Simulation summary

According to a calculation of effective masses (r²SCAN on HSE06's structure, without spin-orbit coupling), Mg3HgS4 in P-43m has a distance from the electrons' edge to the other spin's of 0.00 eV, an electrons' distance to the next band at their edge of 1.80 eV, a holes' least distance to the next band, among the states near their edge of 0.00 eV, a hole mass in the lightest direction of 1.35 mₑ, a hole mass in the heaviest direction of 1.35 mₑ and a distance from the holes' edge to the other spin's of 0.00 eV.